First-principles data

PET-OMAD-S (machine-learned potential) run on cubic Sc4PS3 [Pm-3m] finished: mean linear thermal expansion coefficient at 300 K = 9.028 10⁻⁶/K, mean Grüneisen parameter at 300 K = 1.352, heat capacity at constant pressure at 300 K = 178.88 J/(mol K), entropy at 298.15 K = 192.24 J/(mol K)